crystal, space group, method, result
Ba2PdH4, Pnma, r²SCAN, "H rms displacement from equilibrium along a, ⟨u_a²⟩^(1/2), at 298 K 0.195 Å; rms displacement u_rms of H along [010] at T = 298 K 0.186 Å; rms thermal displacement of H atoms parallel to c at 298 K 0.203 Å"
alpha-calcium pentafluoroaluminate, C2/c, r²SCAN, "Ca rms displacement from equilibrium along a, ⟨u_a²⟩^(1/2), at 298 K 0.079 Å; rms displacement u_rms of Ca along [010] at T = 298 K 0.084 Å; rms thermal displacement of Ca atoms parallel to c at 298 K 0.082 Å; Al rms displacement from equilibrium along a, ⟨u_a²⟩^(1/2), at 298 K 0.076 Å; rms displacement u_rms of Al along [010] at T = 298 K 0.075 Å; rms thermal displacement of Al atoms parallel to c at 298 K 0.074 Å"
NiTi2O5, C2/c, r2SCAN+U, "O rms displacement from equilibrium along a, ⟨u_a²⟩^(1/2), at 298 K 0.075 Å; rms displacement u_rms of O along [010] at T = 298 K 0.070 Å; rms thermal displacement of O atoms parallel to c at 298 K 0.074 Å"
terbium vanadate, I41/amd, r²SCAN, rms thermal displacement of Tb atoms parallel to c at 298 K 0.062 Å; rms displacement of Tb perpendicular to c at 298 K 0.070 Å; rms thermal displacement of V atoms parallel to c at 298 K 0.058 Å; rms displacement of V perpendicular to c at 298 K 0.070 Å; rms thermal displacement of O atoms parallel to c at 298 K 0.085 Å; rms displacement of O perpendicular to c at 298 K 0.100 Å
beta-strontium orthosilicate, -, r²SCAN, "O rms displacement from equilibrium along a, ⟨u_a²⟩^(1/2), at 298 K 0.103 Å; rms displacement u_rms of O along [010] at T = 298 K 0.094 Å; rms thermal displacement of O atoms parallel to c at 298 K 0.103 Å"
CoAl2Si2, C2/m, r²SCAN, "Si rms displacement from equilibrium along a, ⟨u_a²⟩^(1/2), at 298 K 0.077 Å; rms displacement u_rms of Si along [010] at T = 298 K 0.077 Å; rms thermal displacement of Si atoms parallel to c at 298 K 0.068 Å"
LiClO4·H2O, C2/c, r²SCAN, "Cl rms displacement from equilibrium along a, ⟨u_a²⟩^(1/2), at 298 K 0.126 Å; rms displacement u_rms of Cl along [010] at T = 298 K 0.114 Å; rms thermal displacement of Cl atoms parallel to c at 298 K 0.109 Å; O rms displacement from equilibrium along a, ⟨u_a²⟩^(1/2), at 298 K 0.161 Å; rms displacement u_rms of O along [010] at T = 298 K 0.148 Å; rms thermal displacement of O atoms parallel to c at 298 K 0.139 Å"
Ba2MgAs2, Cmc21, r2SCAN+rVV10, "Ba rms displacement from equilibrium along a, ⟨u_a²⟩^(1/2), at 298 K 0.103 Å; rms displacement u_rms of Ba along [010] at T = 298 K 0.111 Å; rms thermal displacement of Ba atoms parallel to c at 298 K 0.110 Å; Mg rms displacement from equilibrium along a, ⟨u_a²⟩^(1/2), at 298 K 0.098 Å; rms displacement u_rms of Mg along [010] at T = 298 K 0.112 Å; rms thermal displacement of Mg atoms parallel to c at 298 K 0.120 Å"
ζ-dimanganese nitride, Pbcn, r²SCAN, "Mn rms displacement from equilibrium along a, ⟨u_a²⟩^(1/2), at 298 K 0.072 Å; rms displacement u_rms of Mn along [010] at T = 298 K 0.074 Å; rms thermal displacement of Mn atoms parallel to c at 298 K 0.074 Å; N rms displacement from equilibrium along a, ⟨u_a²⟩^(1/2), at 298 K 0.074 Å; rms displacement u_rms of N along [010] at T = 298 K 0.073 Å; rms thermal displacement of N atoms parallel to c at 298 K 0.074 Å"
MnCrO3, P-1, r2SCAN+U, "Mn rms displacement from equilibrium along a, ⟨u_a²⟩^(1/2), at 298 K 0.058 Å; rms displacement u_rms of Mn along [010] at T = 298 K 0.058 Å; rms thermal displacement of Mn atoms parallel to c at 298 K 0.055 Å; Cr rms displacement from equilibrium along a, ⟨u_a²⟩^(1/2), at 298 K 0.054 Å; rms displacement u_rms of Cr along [010] at T = 298 K 0.055 Å; rms thermal displacement of Cr atoms parallel to c at 298 K 0.055 Å"
LiSr2SiO4F, P21/m, r²SCAN, "F rms displacement from equilibrium along a, ⟨u_a²⟩^(1/2), at 298 K 0.095 Å; rms displacement u_rms of F along [010] at T = 298 K 0.099 Å; rms thermal displacement of F atoms parallel to c at 298 K 0.131 Å"
AuSiP, R3m, r²SCAN, rms thermal displacement of Au atoms parallel to c at 298 K 0.081 Å; rms displacement of Au perpendicular to c at 298 K 0.152 Å; rms thermal displacement of Si atoms parallel to c at 298 K 0.079 Å; rms displacement of Si perpendicular to c at 298 K 0.086 Å; rms thermal displacement of P atoms parallel to c at 298 K 0.079 Å; rms displacement of P perpendicular to c at 298 K 0.082 Å
Cu2AlSe2S, Cc, r²SCAN, "Cu rms displacement from equilibrium along a, ⟨u_a²⟩^(1/2), at 298 K 0.120 Å; rms displacement u_rms of Cu along [010] at T = 298 K 0.117 Å; rms thermal displacement of Cu atoms parallel to c at 298 K 0.117 Å; Al rms displacement from equilibrium along a, ⟨u_a²⟩^(1/2), at 298 K 0.099 Å; rms displacement u_rms of Al along [010] at T = 298 K 0.100 Å; rms thermal displacement of Al atoms parallel to c at 298 K 0.098 Å"
Hf2ZrNi4Bi2Sb2, I-42m, r²SCAN, rms thermal displacement of Bi atoms parallel to c at 298 K 0.062 Å; rms displacement of Bi perpendicular to c at 298 K 0.079 Å; rms thermal displacement of Sb atoms parallel to c at 298 K 0.076 Å; rms displacement of Sb perpendicular to c at 298 K 0.063 Å
dwornikite (NiSO4·H2O), -, r2SCAN+U, "S rms displacement from equilibrium along a, ⟨u_a²⟩^(1/2), at 298 K 0.068 Å; rms displacement u_rms of S along [010] at T = 298 K 0.075 Å; rms thermal displacement of S atoms parallel to c at 298 K 0.074 Å; O rms displacement from equilibrium along a, ⟨u_a²⟩^(1/2), at 298 K 0.087 Å; rms displacement u_rms of O along [010] at T = 298 K 0.105 Å; rms thermal displacement of O atoms parallel to c at 298 K 0.104 Å"
RbNa5Be8O11, P-1, r²SCAN, "Rb rms displacement from equilibrium along a, ⟨u_a²⟩^(1/2), at 298 K 0.108 Å; rms displacement u_rms of Rb along [010] at T = 298 K 0.122 Å; rms thermal displacement of Rb atoms parallel to c at 298 K 0.093 Å; Na rms displacement from equilibrium along a, ⟨u_a²⟩^(1/2), at 298 K 0.138 Å; rms displacement u_rms of Na along [010] at T = 298 K 0.141 Å; rms thermal displacement of Na atoms parallel to c at 298 K 0.148 Å"